Computed values

Q: What does r²SCAN give for the 119Sn Mössbauer effect in AgAlSnS4 (Imma)?
A: The Sn isomer shift relative to CaSnO3 or SnO2 is 1.19 mm/s, the Mössbauer quadrupole splitting of tin is 0.30 mm/s, the EFG tensor eigenvalue V_zz for Sn is -3.50 ×10²¹ V/m² and the tin electric field gradient (EFG) asymmetry parameter is 0.51.

Q: What does PBEsol give for Co6Sn5Al (Cmmm) (no spin)?
A: The volume per atom is 14.2 Å³ per atom.